According to r2SCAN meta-GGA, Pd7InSe2 (space group I4/mmm, tetragonal) has an energy above hull of 58 meV/atom, a cohesive energy of 3.93 eV/atom, a states at Fermi level of 0.57 per eV per atom, an unenhanced Sommerfeld coefficient of 13.4 mJ/(mol K²) and a density of 9.98 g/cm³.

According to PBEsol+DMFT, Y7Ni2Te2 (space group Imm2, orthorhombic) has an electronic heat capacity coefficient γ of 21.55 mJ/(mol K²).

At the PBEsol+DMFT level, VCo3 (space group I4/mmm, tetragonal) shows an electronic heat capacity coefficient γ of 24.476 mJ/(mol K²).

At the r²SCAN+rVV10 level, W3MoTe6Se2 (space group P-6m2, hexagonal) shows a vibrational entropy (50 K) of 48 J/(mol K), a vibrational entropy (100 K) of 146 J/(mol K), a vibrational entropy (200 K) of 310 J/(mol K), a vibrational entropy (298 K) of 420 J/(mol K), a vibrational entropy (600 K) of 623 J/(mol K) and a vibrational entropy (1000 K) of 774 J/(mol K).